Computed values

crystal; space group; case; method; remark; result
Hg(ClO₃)(OH); Pbcm; -; r²SCAN+rVV10; -; "shear modulus 8.9 GPa; Young's modulus 24.6 GPa; Poisson ratio 0.39; density 5.33 g/cm³; hydrostatic bulk modulus 37.0 GPa; universal anisotropy index 1.3"
Sr2Zn2Sn; C2/m; -; DFT (r2SCAN); -; states at Fermi level with spin-orbit coupling 0.32 per eV per atom
VAl; Cm; -; DFT (LDA); doubtful: it includes the strain energy of another functional's geometry; formation energy -0.18 eV/atom
MgRuSi₂; Cmcm; -; DFT (r2SCAN); -; "electrons per atom (filled shells, Ru 4d) 7.7; band centre from the Fermi level (filled shells, Ru 4d) -3.52 eV; electrons per atom (filled shells, Si 3p) 3.0; band centre from the Fermi level (filled shells, Si 3p) -4.52 eV"
LaPdGa; Pnma; neutral Ga vacancy (VGa), at the Ga-rich extreme; DFT (r2SCAN); -; formation energy 1.72 eV
Ca₄Mn₂O₇; Cmce; -; r²SCAN+U; -; "energy above hull 28 meV/atom; density 3.92 g/cm³"
SrZrAs₂O₈; C2/m; -; revPBE0; -; calculated smallest direct gap 6.231 eV
Hf₄GaAl; P4/mcc; -; DFT (r2SCAN); -; volume 19.9 Å³/atom
PrCu₂P₂; P4/nmm; -; DFT-PBEsol; -; "lattice constant a 4.103 Å; lattice constant c 9.265 Å; density 7.025 g/cm³; mean distance to the nearest neighbour 2.466 Å; mean distance from Pr to its 18 nearest neighbours 3.149 Å"
Nb₁₂IrGa₃; Pmmm; -; DFT (r2SCAN); -; "colour CIELAB (L*) 83; colour CIELAB (a*) 0.00; colour CIELAB (b*) 4; colour CIELAB (C*) 4"
Zr₂Ni₂AlSb; I-42d; p-type transport; HSE06 with spin–orbit coupling; -; "Seebeck coefficient at 900 K (doping 1e+18 per cm³) -265 μV/K; Seebeck coefficient at 900 K (doping 1e+19 per cm³) 114 μV/K; Seebeck coefficient at 900 K (doping 1e+20 per cm³) 405 μV/K; Seebeck coefficient at 900 K (doping 1e+21 per cm³) 220 μV/K"
Ca2Al2SnSi6O18(OH)2·2H2O; P21/c; -; DFT (r2SCAN); -; formation energy -2.60 eV/atom